Simulation summary

compound & space group & method & remark & result \\
\hline
Na2ZnB6 & P4/mmm, tetragonal & r2SCAN & - & unit cell volume 116.5 Å³; number of atoms in the cell 9 \\
O & I4/mmm & r2SCAN+D4 & - & unit cell volume 59.12 Å³; number of atoms in the cell 4 \\
nickelous sulfate (NiSO4) & Cmcm, orthorhombic & HSE06+D3 & D3 may have made this false & unit cell volume (Z = 4) 252.5 Å³; volume per atom 10.52 Å³ \\
CaHfNb2B8 & Immm, orthorhombic & BEEF-vdW & - & unit cell volume (24 atoms) 237.8 Å³; volume per atom 9.909 Å³ \\
ZrSnS3 & Pnma, orthorhombic & HSE06+D3 & - & unit cell volume 450.8 Å³; number of atoms in the cell 20 \\
In4GaP2Sb3 & R3m, rhombohedral & PET-OMat-S (machine-learned potential) & - & unit cell volume (hexagonal axes) 932.1 Å³; number of formula units Z 3; volume per atom 31.07 Å³ \\
CaHg5 & P6/mmm, hexagonal & PET-OMAD-S (machine-learned potential) & - & unit cell volume 151.9 Å³; number of atoms in the cell 6 \\
BaSrBeAs2 & Cm, monoclinic & vdW-DF3-opt1 & - & unit cell volume (20 atoms) 556.5 Å³ \\
Ca3Hf3Cd2C2 & P-4m2 & PBEsol & - & unit cell volume 206.8 Å³; number of atoms in the cell 10 \\
Ni5B3 & C2/m, monoclinic & r2SCAN & - & unit cell volume 272.3 Å³; number of formula units Z 4 \\
YCuGe & P63mc & BEEF-vdW & - & unit cell volume (6 atoms) 116.0 Å³; volume per atom 19.34 Å³ \\
Al3InN4 & P-43m, cubic & PET-OMat-S (machine-learned potential) & - & unit cell volume (8 atoms) 94.76 Å³ \\